First-principles data

Calculations on Zr2Ti4C3S3 (C2/c) with r2SCAN yield a mean Zr Bader volume of 12.0 Å^3, a mean Ti Bader volume of 9.0 Å^3, a mean C Bader volume of 14.1 Å^3 and a mean S Bader volume of 20.0 Å^3.
With r2SCAN+SOC, we obtain for delta-tungsten mononitride (P-6m2) a density of states within about 0.4 eV of the Fermi energy of 0.514 states/eV per atom.
With HSE06, we obtain for the P 2p3/2 XPS peak of C2H3O7PU (P2_1/c) a BE relative to the VBM of 129.98 eV.
With r2SCAN, we obtain for Tl2Ba4Cu2HgO10 (I4/mmm) a mean Cu spin magnetic moment including the spin polarization it induces of 0.59 μ_B.
With r2SCAN, we obtain for SrPd2SbAs (I4/mmm) (remark: metallic, and in good metals electrons carry most of the heat) a K/μ of 2.80, a longitudinal acoustic velocity of 4.12 km s⁻¹, a transverse wave speed c_T of 2.03 km s⁻¹, a v_m of 2.28 km s⁻¹, a θ_D of 242 K and a minimum lattice thermal conductivity of 0.58 W/m-K.
With PBEsol, we obtain for a TaTi2O6(001) slab (P4_2/mnm) (17.9 Å film) a magnetic moment of 0.0 Bohr magnetons per atom.
With r2SCAN+rVV10, we obtain for I4/mcm Co2B(101) on a P4mm PbTiO3(100) substrate (remark: this method failed a lab check: work of separation) an ideal work of separation (W_sep) of 1.70 J m-2.
With GW (G0W0@HSE06), we obtain for LaYSc2O6 (P4/mmm) a theoretical energy gap of 4.1 eV.
Calculations on SrCa2RhO6 (P2_1/c) with r2SCAN shifted to the HSE06 gap yield a RI (long-wavelength limit) of 2.65, an ion-clamped dielectric constant of 7.00, a refractive index n (λ = 589 nm) of 3.38, a long-wavelength Δn of 0.122, a birefringence at 589 nm of 0.405 and an absorption threshold for vertical transitions at α = 1 μm⁻¹ of 1.65 eV.
Calculations on NiRhGe2 (Pmc2_1) with r2SCAN yield an intraband plasma frequency of 3.51 eV, an RMS Fermi velocity of 4.33 ×10⁵ m/s, a resistivity–mean free path product (ρλ) of 18.7 ×10⁻¹⁶ Ω m², a smallest principal plasma frequency of 2.60 eV, a largest principal plasma frequency of 4.29 eV and a ρλ product along the best axis of 14.6 ×10⁻¹⁶ Ω m².
Calculations on SrMgPt (Pnma) with r2SCAN yield a Fermi-level density of states g(E_F) in the presence of SOC of 0.31 per eV per atom.
Calculations on a MgAu2Ga(10-10) slab (P6_3/mmc) (11.4 Å film) with r2SCAN+SOC (remark: doubtful: it includes the strain energy of another functional's geometry) yield a surface energy of 1.3 J m-2.